| formula | symmetry | case | method | formation energy of H⁺ at hydrogen's donor level [eV] |
|---|---|---|---|---|
| Ca2O5Sc2 | Pnma | H interstitial (H_i) | derived from HSE06, and from the study of a defect (r2SCAN, against HSE06's band edges) | 1.54 |